HSE06 hybrid DFT gives Al1 As2 K1 Mg1 (space group P2/m) a magnetic moment of 0.00 μB per atom. r2SCAN meta-GGA predicts that Fe1 Mn3 N1 (space group Cmmm) has a magnetic moment of 0.00 μB per atom. r2SCAN meta-GGA predicts that Ca1 Si2 Sr4 (space group Pmc21) (remark: the magnetic order is undecided) has a magnetic moment of 0.06 μB per atom. r2SCAN meta-GGA gives LuTaGe (space group P4/nmm) a magnetic moment of 0.20 μB per atom. r²SCAN+rVV10 gives Ba3AgBi6Se13 (space group P21/m) a magnetic moment of 0.04 μB per atom. r²SCAN+rVV10 gives TlCeGeS4 (space group P-1) a magnetic moment of 0.14 μB per atom. HSE06 hybrid DFT gives MnFe7 (space group I4/mmm) a magnetic moment of 2.85 μB per atom. r2SCAN meta-GGA predicts that Co4 Pt9 Ti11 (space group P2/m) has a magnetic moment of 0.09 μB per atom. PBEsol+SOC gives Hg1 O6 Ru1 Sr2 (space group C2/m) a magnetic moment of 0.20 μB per atom. r²SCAN+rVV10 predicts that Ge2 O6 Si1 (space group C2/m) has a magnetic moment of 0.00 μB per atom. optB88-vdW predicts that Co4 Ga1 Sc5 (space group P4/mmm) has a magnetic moment of 0.05 μB per atom. HSE06 hybrid DFT gives SmIO5 (space group C2/c) (remark: 4f moments left out) a magnetic moment of 0.00 μB per atom. r²SCAN+rVV10 gives Ba2 Mn2 O8 Sr1 (space group R-3m) (ε_biax = +1.5% in the (0001) plane) a magnetic moment of 0.31 μB per atom. DFT (PBEsol) predicts that Cu1 Pd2 V1 (space group I4/mmm) has a magnetic moment of 0.00 μB per atom. DFT-LDA predicts that antiperovskite Cr3NAs(100) (5.3 Å slab) (remark: doubtful) has a magnetic moment of 0.80 μB per atom. BLYP+SOC predicts that F6 Ni1 Sb1 (space group R-3) (at 1.5 GPa) has a magnetic moment of 0.15 μB per atom. r2SCAN meta-GGA predicts that F47 La6 Zr8 (space group C2) has a magnetic moment of 0.00 μB per atom. r²SCAN+rVV10 gives Be10Se11 (space group C2/m) a magnetic moment of 0.00 μB per atom. r2SCAN meta-GGA gives Mn1 Pd5 Zn6 (space group Immm) a magnetic moment of 0.31 μB per atom. r2SCAN meta-GGA predicts that Np4 Pu1 S5 (space group I4/m) has a magnetic moment of 0.00 μB per atom. r2SCAN meta-GGA gives Be2 H8 Li1 Np1 (space group P-3m1) a magnetic moment of 0.33 μB per atom. PBEsol+SOC predicts that scheelite-type UGeO4 has a magnetic moment of 0.28 μB per atom. r2SCAN meta-GGA gives Ba1 O5 Pd1 Sm2 (space group Pnma) (remark: 4f moments left out) a magnetic moment of 0.00 μB per atom. r2SCAN meta-GGA predicts that Ba8 O18 Pt4 Sc3 (space group Pm-3m) has a magnetic moment of 0.03 μB per atom. r²SCAN+D3(BJ) predicts that ordered VS1.5Te0.25Se0.25 (space group P1) has a magnetic moment of 0.33 μB per atom. DFT (PBEsol) predicts that Mn3CoGa4 (space group P4/mmm) (+2% biaxial strain in the (110) plane, other dimensions held) has a magnetic moment of 0.91 μB per atom. r2SCAN meta-GGA predicts that Co1 Ge2 Zr3 (space group Pnma) has a magnetic moment of 0.00 μB per atom. DFT (PBEsol) predicts that Ca1 Nb2 O4 (space group Pbcm) has a magnetic moment of 0.00 μB per atom. r2SCAN meta-GGA gives Mo1 Ni1 P1 (space group P-62m) a magnetic moment of 0.00 μB per atom. r2SCAN meta-GGA gives O10 Re2 Yb3 (space group C2/m) a magnetic moment of 0.13 μB per atom. r2SCAN meta-GGA gives Ti6Ta3Au4C6H (space group R3m) a magnetic moment of 0.00 μB per atom. r2SCAN meta-GGA predicts that Co3 Ge4 Mn1 Y2 (space group P-4m2) has a magnetic moment of 0.00 μB per atom.